Compound, Space group, System, Theory, Result
W0.75Ta0.25S2, No. 160, disordered solid solution, r2SCAN+rVV10, mixing enthalpy 3.4 meV/atom; symmetric Margules parameter W 0.054 eV per shared site; net spin magnetic moment per atom 0.01 μ_B/atom; calculated density 7.49 g/cm^3; (V − V_Vegard)/V_Vegard -1.2 %
Ta2B0.75Co0.25, I4/mcm, random alloy, r²SCAN, mixing enthalpy 36.4 meV/atom; symmetric Margules parameter W 0.583 eV per shared site; calculated density 15.15 g/cm^3; (V − V_Vegard)/V_Vegard 0.5 %
Y2.5Er2.5Si3, No. 193, disordered solid solution, r²SCAN, mixing enthalpy 2.6 meV/atom; symmetric Margules parameter W 0.017 eV per shared site; calculated density 6.23 g/cm^3; (V − V_Vegard)/V_Vegard 0.0 %